Be₂MnO₃ (beryllium manganese oxide) in Cc, monoclinic | r2SCAN+U+rVV10 | E_f: -2.6 eV atom⁻¹
Li₂NiMn₃O₈ (lithium nickel manganese oxide) in R3̄m, rhombohedral, -1% biaxial strain in the (0001) plane | LDA+U (remark: not the ground state) | magnetization M: 0.8 μ_B/atom [experimental value: unstrained LiNi0.5Mn1.5O4 (alloy, spinel): saturation moment per atom = 0.469 μB (4.2 K)]
Ca3MgTiN4 in P-1 | r2SCAN meta-GGA | E_f: -1.3 eV atom⁻¹
Zr5Sb4 in P63/mcm | r2SCAN meta-GGA | mean atomic volume: 22 Å3/atom
wurtzite beryllium telluride | r2SCAN+rVV10 | crystallographic density D_x: 5.06 g cm⁻³ | ΔE vs. competing phases: 7 meV per atom | energy of cohesion: 3.65 eV atom⁻¹ [experimental value: BeTe (F-43m): cohesive energy = 661 kJ/mol (heats of formation); BeTe (zincblende, F-43m): density = 5.09 g/cm³ (calculated density)]
CsCoFeO₄ (cesium cobalt iron oxide) in P312, trigonal | r2SCAN+U | E_f: -1.4 eV atom⁻¹
BeMoF₆ (beryllium molybdenum fluoride) in R3̄, rhombohedral | r2SCAN+U (remark: the magnetic order is undecided) | magnetization M: 0.2 μ_B/atom
Ca–P defect in a layer of Ga₁₈In₁₈N₃₆ of thickness 4 nm | VASP (PBE+U) | trap level above the valence band edge: 0.7681 eV | log₁₀ of the Shockley-Read-Hall (SRH) carrier lifetime: -8.22 s | internal quantum efficiency at 1000 A/cm²: 29.7 %